C10H4N2S2 (P-1), -0.5% biaxial strain in the (010) plane
functional: DFT (LDA)
remark: doubtful
hole effective mass (harmonic mean over directions): 2.130 m0

Na3K2CsI6 (C2/m)
functional: r2SCAN+rVV10
E_above_hull: 33 meV per atom
energy of cohesion: 2.80 eV/atom
mass density: 3.63 g cm⁻³
SOC-corrected formation energy: -1.554 eV/atom

BN(0001) [P63/mmc]/RuP2(010) [Pnnm]
functional: r2SCAN+rVV10 with HSE06 band edges
valence band lineup (film measured from the substrate): -0.915 eV
conduction band lineup (film measured from the substrate): 3.56 eV

SnZr4S8 (R-3m)
functional: DFT (r2SCAN)
width of the hyperbolic region: 0.73 eV
avg. Im ε_inter for λ from 800 to 2500 nm: 1.8

Mo3InMgLiO12(01-1) surface (P-1), terminated by 3 O over 2 O and LiMgInO
functional: DFT (r2SCAN)
filled surface-state level above E_v: 0.13 eV
average surface stress (f_xx + f_yy)/2 (positive in tension): 0.9 N/m

R-3m KDyS2(0001) on P63/mmc MoTe2(0001)
functional: r2SCAN+rVV10 with HSE06 band edges
remark: 4f levels left out
valence band lineup (film measured from the substrate): 0.724 eV
conduction band lineup (film measured from the substrate): 2.68 eV

Al3Pd2Ba2 (C2/m)
functional: DFT (r2SCAN)
bulk modulus: 58 GPa

GaTi6Sb (Amm2), 121Sb nuclear gamma resonance (NGR) spectrum
functional: DFT (r2SCAN)
δ_IS (Sb, rel. to InSb): 2.79 mm/s
e²qQ for Sb: -1.89 mm/s
electric field gradient V_zz at Sb: 4.31 ×10²¹ V/m²
electric field gradient asymmetry η at the antimony nucleus: 0.12

ZnBaAsF(101) surface (P4/nmm), terminated by As over ZnF
functional: DFT (r2SCAN)
change in distance of the outermost As atoms from the slab midplane on relaxation: -0.07 angstrom

Sc4C2PS (P-6m2)
functional: DFT (r2SCAN)
ρ × λ (worst axis): 934 ×10⁻¹⁶ Ω m²

La4SbAsS2 (P2/m)
functional: r2SCAN+rVV10
electric field gradient V_zz at Sb: 1.72 ×10²¹ V/m²
electric field gradient asymmetry η at the antimony nucleus: 0.60
Sb quadrupolar coupling magnitude: 22.6 MHz
maximum antimony nuclear quadrupole resonance (NQR) frequency: 6.39 MHz
electric field gradient V_zz at As: 1.20 ×10²¹ V/m²
electric field gradient asymmetry η at the arsenic nucleus: 0.10

HgCu2SiTe3S(11-1) surface (Cm), terminated by a half layer of Hg over Te, from the bulk band edges
functional: r2SCAN+rVV10
surface EA: 4.25 eV

GaAu8Si2 (C2/m)
functional: DFT (r2SCAN)
ρ × λ (worst axis): 24.1 ×10⁻¹⁶ Ω m²

WMoCu4Se8 (I-4m2)
functional: DFT (r2SCAN)
remark: doubtful: it includes the strain energy of another functional's geometry
enthalpy of formation: -0.41 eV/atom

Al5C3N(0001) [P63/mmc]/CeO2(111) [Fm-3m]
functional: r2SCAN+rVV10 with HSE06 band edges
valence band lineup (film measured from the substrate): 2.22 eV
conduction band lineup (film measured from the substrate): 1.04 eV

InMn2AgTe4 (I-42m)
functional: r2SCAN+rVV10
averaged Ag self-IFC: 52 N/m
averaged Mn self-IFC: 90 N/m
averaged In self-IFC: 115 N/m
averaged Te self-IFC: 107 N/m

AlCoRhMn (F-43m)
functional: DFT (LDA)
bulk modulus: 230 GPa

Ag3ZrCl7 (Cm)
functional: r2SCAN+rVV10
E_above_hull: 49 meV per atom
energy of cohesion: 3.55 eV/atom
mass density: 3.89 g cm⁻³

half-Heusler PtTiGe, Cr substitutional on Ti, 25% Cr
functional: PBEsol+SOC
calculated electronic gap between occupied and empty levels: 0.000 eV

VNb5Ta4 (P4/mmm)
functional: DFT (r2SCAN)
shortest Nb–V distance: 2.79 angstrom
shortest Ta–Nb distance: 2.85 angstrom

Ca5P3H (P63/mcm)
functional: DFT (r2SCAN)
E_above_hull: 0.0 meV per atom
energy of cohesion: 3.81 eV/atom
mass density: 2.53 g cm⁻³

Ba2SiSSe3 (P21/m)
functional: SevenNet-l3i5+D3(BJ) (machine-learned potential)
lowest Γ-point phonon frequency excluding acoustic modes (imaginary reported as negative): 37.05 cm-1

Ag2RuY3 (P4/mmm)
functional: DFT (r2SCAN)
bulk modulus: 84 GPa

Ru2WV (P4/mmm)
functional: DFT (r2SCAN)
wavelength at the reflectance minimum: 420 nm
reflectivity at the bottom of the spectral dip: 61 %